DFT results

triclinic LiNpO2(PO4) (P-1) | DFT-HSE06 | calculated E_g (direct): 3.80 eV
α-PbO (001) surface, Pb-terminated, with 2 O beneath, from the bulk band edges | DFT-HSE06 | valence band maximum below the vacuum level: 4.46 eV
triclinic UBrCl4 (P-1) | r2SCAN+rVV10 | formation energy per atom: -1.85 eV/atom
tetragonal Cr5AlSi4 (P4/mmm) | DFT-r2SCAN | mean atomic volume: 12.4 Å³/atom
Sr2PtCuN (P4/mmm) | DFT-r2SCAN | lightness in the CIE L*a*b* color space: 72 | CIELAB red-green coordinate a*: -1 | yellowness (b*): -3 | colour coordinate C* (CIELAB): 3
hexagonal Bi3(TeO6)(BO3) (P63) | B3LYP | formation energy per atom: -1.45 eV/atom
monoclinic Li2ScNpF8 (C2) | DFT-r2SCAN | formation energy per atom: -3.85 eV/atom
Rh2S3 (R-3c), at 600 K | DFT-r2SCAN | 50% thermal conductivity accumulation frequency at 100 nm grain size: 102 cm⁻¹ | 90% thermal conductivity accumulation frequency at 100 nm grain size: 167 cm⁻¹
monolayer MoSe2 on Mo(111) | r2SCAN+rVV10 | work per unit area to rigidly separate the interface: 1.68 J/m² | interlayer distance: 2.07 Å | contact work function: 4.02 eV | E_vac(with sheet) − E_vac(without sheet): 0.489 eV
SnC2O4 (C2/c) | r2SCAN+rVV10 | electric field gradient V_zz at Sn: -22.3 ×10²¹ V/m² | electric field gradient asymmetry η at the tin nucleus: 0.35 | electric field gradient V_zz at C: 3.70 ×10²¹ V/m² | electric field gradient asymmetry η at the carbon nucleus: 0.35
C13H16O4 (P-1) | r2SCAN+rVV10 shifted to the HSE06 gap | index of refraction at 589 nm along a principal axis tilted 34° from b: 1.52 | refractive index at 589 nm at 55° to the c axis: 1.81 | refractive index at 589 nm at 35° to the c axis: 2.00
zeta-V2O5 (C2/m), electrons | r2SCAN + SOC | (PF/τ)_max (300 K): 8.5 ×10¹⁰ W/(m K² s) | (PF/τ)_max (600 K): 13 ×10¹⁰ W/(m K² s) | (PF/τ)_max (900 K): 17 ×10¹⁰ W/(m K² s)
tetragonal MnGaNbO6 (P42nm) | r2SCAN+U | average Bader volume per Mn atom: 6.7 Å³ | average Bader volume per Ga atom: 6.9 Å³ | average Bader volume per Nb atom: 8.8 Å³ | average Bader volume per O atom: 11.7 Å³
ZrGaAl2 (I4/mmm) | DFT-HSE06 | mean atomic volume: 17.5 Å³/atom
tetragonal CaHgF4 (P4/mmm) | HSE06+BSE | ground-state direct-exciton binding energy: 1.373 eV | refractive index at λ = 589 nm from the Bethe–Salpeter equation: 1.720
trigonal GeSi7O16 (P3121) | DFT-r2SCAN | high-frequency edge of the phonon DOS: 1223 cm⁻¹ | highest longitudinal-optic mode frequency at the Brillouin zone centre: 1223 cm⁻¹ | average phonon frequency ⟨ω⟩: 549 cm⁻¹ | Debye characteristic temperature from the first moment of the phonon spectrum: 1053 K | max. phononic bandgap width: 159 cm⁻¹ | zero-point energy correction: 102.1 meV atom⁻¹
ScInC (R-3m) | DFT-r2SCAN (remark: doubtful: the cells may differ in a second way, such as a distortion that only some of them made, so their differences needn't come from the stated change) | mean atomic volume: 17.0 Å³/atom
orthorhombic Sr4Cu6AlGa (Fmm2) | DFT-HSE06 | mean atomic volume: 24.1 Å³/atom
low quartz (SiO2), hydrogen-sulfur pair (H_i–S_O) | DFT-HSE06 | association energy (E_F = E_v + E_g/2, positive means attraction): 0.37 eV | association energy (n-type limit, E_F = E_c, positive means attraction): 0.57 eV | association energy (neutral defects, positive means attraction): 0.11 eV
tetragonal Ti15TaO32 (P-4m2) | r2SCAN+U | electric field gradient V_zz at Ta: 5.26 ×10²¹ V/m² | electric field gradient asymmetry η at the tantalum nucleus: 0.00 | magnitude of the Ta quadrupole coupling constant: 403 MHz | position of the highest-frequency peak in the tantalum NQR spectrum: 86.4 MHz
orthorhombic Cs2PbBrI3 (Immm) | DFT-r2SCAN | calculated E_gap: 2.25 eV
orthorhombic NaTa3O8 (Ibam), sodium vacancy (VNa), at the allowed chemical potentials that minimize its formation energy | r2SCAN with HSE06 band edges | defect formation energy at mid-gap: 0.50 eV
tetragonal ScCr4Al8 (I4/mmm) | DFT-r2SCAN | largest magnetic moment from the spin density integrated over an atomic sphere: 2.80 μ_B | energy by which the best altermagnetic configuration is favored over the best non-altermagnetic one: -197 meV per magnetic atom
ZrSi(010) deposited on CaZrO3(100) | r2SCAN+rVV10 | shortest film–substrate distance: 1.78 Å | potential step due to the interface dipole: 1.45 eV